At the r2SCAN+U level, rhombohedral PbPuF6 [#166] shows a convex hull distance ΔE_hull of 79 meV atom⁻¹ and a volumetric mass density of 4.79 g/cc.

According to r2SCAN, AgSeH [Ama2] has a convex hull distance ΔE_hull of 12 meV atom⁻¹, an E_coh of 2.64 eV/atom and a volumetric mass density of 5.17 g/cc.

According to r2SCAN+rVV10, cubic Cs2AgGdCl6 [#225] has a convex hull distance ΔE_hull of 0.0 meV atom⁻¹, an E_coh of 3.90 eV/atom and a volumetric mass density of 4.06 g/cc.

According to r2SCAN+U, monoclinic NaVO2 [#12] has a convex hull distance ΔE_hull of 0.0 meV atom⁻¹ and a volumetric mass density of 4.21 g/cc.